First-principles data

tetragonal Al$_{4}$CuNi$_{3}$Y$_{2}$ in P$\bar{4}$m2 by r²SCAN → occupation n_3p per Al atom 2.4, occupied Al 3p band center relative to the Fermi level -2.81 eV
orthorhombic Al$_{3}$Cu$_{2}$Fe$_{3}$ in Immm by GGA-PBEsol → net magnetic moment μ 0.40 Bohr magnetons per atom